First-principles data

MoAl4 (Cm) by G0W0@r²SCAN => excited-electron lifetime at 2 eV from one-shot GW 10.6 fs, mean free path for inelastic scattering of 2 eV electrons at the G0W0 level 2.88 nm, mean free path for inelastic scattering of 5 eV electrons at the G0W0 level 1.1 nm, inelastic lifetime τ of 2 eV holes in the G0W0 approximation 5.6 fs, G0W0 hole inelastic mean free path at 2 eV 1.4 nm
Pt3Au (R-3m) by G0W0@r²SCAN => excited-electron lifetime at 2 eV from one-shot GW 6.2 fs, mean free path for inelastic scattering of 2 eV electrons at the G0W0 level 8.5 nm, mean free path for inelastic scattering of 5 eV electrons at the G0W0 level 2.7 nm, inelastic lifetime τ of 2 eV holes in the G0W0 approximation 2.5 fs, G0W0 hole inelastic mean free path at 2 eV 1.1 nm